DFT (r2SCAN) gives Sc2Ni4GaGe3 in P-4m2 an average QTAIM atomic volume of Sc of 11.5 Å^3, an average QTAIM atomic volume of Ni of 14.5 Å^3, an average QTAIM atomic volume of Ga of 14.2 Å^3 and an average QTAIM atomic volume of Ge of 17.4 Å^3.